{"formula": "Ni5As", "sg": "#12", "xc": "r2SCAN", "mean atoms-in-molecules (AIM) charge on Ni [e]": 0.03, "mean atoms-in-molecules (AIM) charge on As [e]": -0.17}
{"formula": "WRu4Ag3", "sg": "#139", "xc": "HSEsol", "calculated E_g [eV]": 0.00}
{"formula": "C2/m NbSb2(20-1) on Fm-3m SrO(100)", "xc": "r2SCAN+rVV10", "remark": "this method failed a lab check: work of separation", "work of separation W_sep [J m-2]": 0.58}
{"formula": "Y4Hf4N7F", "sg": "#160", "case": "no spin", "xc": "r2SCAN", "volumetric mass density [g/cm^3]": 9.44, "cohesive energy [eV/atom]": 6.73, "DOS at E_F [per eV per atom]": 0.202}
{"formula": "Hf2Ni4ZnGa", "sg": "P-3m1", "case": "+0.8% uniaxial strain along [1-100]", "xc": "PBEsol", "R(589 nm) [%]": 47.45, "refractive index at 589 nm": 2.705, "optical constant k at λ = 589 nm": 2.620, "refractive index at 193 nm": 1.366, "optical constant k at λ = 193 nm": 2.254}
{"formula": "Sc2B3C2 (111) surface", "sg": "#65", "xc": "r2SCAN", "surface energy per unit area [J m-2]": 1.50}
{"formula": "Pd5Si", "sg": "#8", "xc": "r2SCAN", "elastic modulus c44 [GPa]": 66.9, "elastic modulus c55 [GPa]": 34.1, "elastic modulus c66 [GPa]": 30.0, "elastic modulus c15 [GPa]": 33.5, "elastic modulus c25 [GPa]": 14.0, "elastic modulus c35 [GPa]": -12.5}
{"formula": "Ba3In2Al2", "sg": "#12", "xc": "r2SCAN", "remark": "metallic, and in good metals electrons carry most of the heat", "B/G": 1.57, "speed of longitudinal sound waves [km/s]": 3.37, "transverse wave speed c_T [km/s]": 1.98, "average elastic wave velocity v_m [km/s]": 2.19, "T_Debye [K]": 196, "minimum lattice thermal conductivity [W/m·K]": 0.37}
{"formula": "CoPtAg2Al4", "sg": "#99", "xc": "PBEsol+SOC", "density of states within about 0.2 eV of the Fermi energy [states/eV per atom]": 0.329, "maximum site-projected spin moment [μB]": 0.595, "maximum magnitude of the site-projected orbital moment [μB]": 0.020}
{"formula": "ordered Sc2Se0.5S2.5", "sg": "#12", "xc": "HSE06 + spin-orbit coupling", "intrinsic carrier concentration at 600 K [cm⁻³]": 8.2e+15, "intrinsic carrier concentration at 900 K [cm⁻³]": 3.5e+17}
{"formula": "Fr2RbCuF6", "sg": "Fm-3m", "xc": "r2SCAN", "formation energy per atom [eV/atom]": -2.55}
{"formula": "σ-nickel diphosphate", "sg": "#14", "xc": "r2SCAN+U", "remark": "without LO-TO splitting", "highest-frequency Γ mode without LO–TO splitting [1/cm]": 1218}
{"formula": "Sc4TeSe2", "sg": "Cmcm", "xc": "r2SCAN", "Se 4p orbital occupancy per atom": 4.7, "occupied Se 4p band center relative to the Fermi level [eV]": -5.31}
{"formula": "NaPaO3", "sg": "#148", "xc": "HSE06", "calculated E_g [eV]": 5.21}
{"formula": "Ba2TiO4", "sg": "P21/c", "case": "La on Ba's site, site 4e at 0.03 -0.0 0.3", "xc": "HSE06", "ZPL energy for hole capture by the 0 charge state [eV]": 5.09, "reorganisation energy λ for hole capture by a centre of charge 0 [eV]": 1.50, "average phonon energy ⟨ħω⟩ for hole trapping at a defect of charge 0 [meV]": 63, "lower-bound Huang-Rhys factor for capture of a hole by the defect with charge 0": 24.0, "classical barrier for nonradiative hole capture in charge state 0 [eV]": 2.14, "luminescence peak if a centre of charge 0 captures a hole radiatively [eV]": 3.59}
{"formula": "CrSi", "sg": "P4/nmm", "case": "(100) surface, 10.5 Å film", "xc": "r2SCAN+SOC", "remark": "doubtful", "magnetization M [μB/atom]": 0.36}